First-principles data

Cd14SnSe16 (space group Cm, No. 8); r²SCAN; net moment per formula unit: 0.00 μB
Ag2GeS3 (space group Cmc21, No. 36); HSE06; net moment per formula unit: 0.00 μB
BaNiSi (space group P4/nmm, No. 129); r2SCAN+rVV10; net moment per formula unit: 0.00 μB
Pd4PtSbP (space group P4/mmm); r²SCAN; net moment per formula unit: 0.00 μB
Mg2Ti3Ag (space group P4/mmm, No. 123); r²SCAN (remark: doubtful; another spin order may be lower); net moment per formula unit: 1.37 μB
Fe2Ni (space group P-3m1, No. 164); PBE; net moment per formula unit: 5.91 μB
Li21Pd16H21 (space group I4/mmm, No. 139); r²SCAN; net moment per formula unit: 0.00 μB
NaPtB (space group P-6m2, No. 187); r²SCAN; net moment per formula unit: 0.00 μB
Cr3PtN (space group P-4m2, No. 115); r²SCAN; net moment per formula unit: 0.00 μB
Na2Mn2GeS6 (space group C2/m, No. 12); r²SCAN; net moment per formula unit: 0.00 μB
CaThSc2Si2 (space group P21/m); r²SCAN; net moment per formula unit: 2.15 μB
ZnBe5N4 (space group R3m); r²SCAN; net moment per formula unit: 0.00 μB
RhNiCu2 (space group Pmm2, No. 25); r2SCAN+rVV10 (remark: another spin order may be lower); net moment per formula unit: 1.46 μB
C10H18Cu3N4O16P4 (space group P-1, No. 2); r2SCAN+rVV10; net moment per formula unit: 1.00 μB
PdPb2 (space group Pa-3); PBE; net moment per formula unit: 0.00 μB
Sc7ZrO4 (space group P1, No. 1); r²SCAN; net moment per formula unit: 0.00 μB